Calculated properties

AuInSc2 (P4/mmm, no. 123); SG4; volume of the conventional unit cell: 81.53 Å³; number of atoms in the cell: 4
N7Sc4Y3 (Cm, no. 8); DFT (PBEsol); volume of the conventional unit cell (Z = 2): 351.9 Å³; volume per atom: 12.57 Å³